DFT results

Ca2RbCl5 (space group Immm, #71)
functional: PBEsol
elastic Debye temperature: 250.0 K

ScSrTe3 (space group C2/m, #12)
functional: PET-OMat-S (machine-learned potential)
elastic Debye temperature: 175.6 K

ZnHf2C (space group R-3m, #166)
functional: PBEsol
elastic Debye temperature: 346.5 K

NiRu2 (space group P-3m1, #164)
functional: PBEsol
elastic Debye temperature: 506.2 K

AlBaSr2 (space group P4mm, #99)
functional: vdW-DF
elastic Debye temperature: 156.2 K

ordered Rb1.5K0.5Se (space group P-4m2, #115)
functional: PBEsol
elastic Debye temperature: 148.1 K

scandium disilicide (space group Cmcm, #63)
functional: r²SCAN
elastic Debye temperature: 607.4 K

AuSrSi (space group P-6m2, #187)
functional: PBEsol
elastic Debye temperature: 238.9 K